Simulation summary

MnFe₂PtNi₂ (space group P4mm), (110) facet, 7.4 Å film by N12 (remark: not the ground state) -> work function φ 4.38 eV
KOsOBr₄, nanosheet by DFT (r2SCAN) -> work function φ 6.56 eV
Sc₄PtAg₂In (space group R3̄m), (101̄1) facet, terminated by In over Sc by DFT (r2SCAN) -> work function φ 4.01 eV
ZrSnS₂Se₂, nanosheet, under -0.5% of biaxial strain in its plane by optB88-vdW (remark: doubtful) -> work function φ 6.32 eV